DFT results

rutile SnO2 [P42/mnm], substitutional Ga impurity at the Sn site neighboring a substitutional Sb impurity at the Sn site (Ga_{Sn}–Sb_{Sn}) by PBE0 -> (2+/+) double donor level above the valence band 0.41 eV, (+/0) donor level above the valence band 0.76 eV
orthorhombic SrCa(CO3)2 [Pmc21], O vacancy (V_{O}), 2b (0.5, 0.15, 0.88) by DFT-HSE06 -> (2+/+) double donor level above the valence band 2.18 eV, (2+/+) double donor level below the conduction band 4.60 eV, (+/0) donor level above the valence band 2.73 eV, (+/0) donor level below the conduction band 4.06 eV, (0/−) acceptor level above the valence band 5.94 eV, (0/−) acceptor level below the conduction band 0.84 eV
corundum (Al2O3), substitutional Zn impurity at the Al site neighboring a substitutional Zr impurity at the Al site (Zn_{Al}–Zr_{Al}) by DFT-HSE06 (remark: Zn_Al–Zr_Al(-3) has rearranged away from the named sites; some electrons of Zn_Al–Zr_Al(-3) may be the host's own) -> (−/3−) transition level above the valence band 7.89 eV, (−/3−) transition level below the conduction band 0.22 eV
rhombohedral Li8TaNb7O24 [R3], Li-on-Nb antisite (Li_{Nb}), position 3a, x/a = 0, y/b = 0, z/c = 0.28 by DFT-HSE06 (remark: further charges may be stable) -> (4+/3+) transition level above the valence band 0.18 eV, (4+/3+) transition level below the conduction band 4.95 eV, (3+/2+) triple donor level above the valence band 0.52 eV, (3+/2+) triple donor level below the conduction band 4.60 eV, (2+/+) double donor level above the valence band 0.87 eV, (2+/+) double donor level below the conduction band 4.26 eV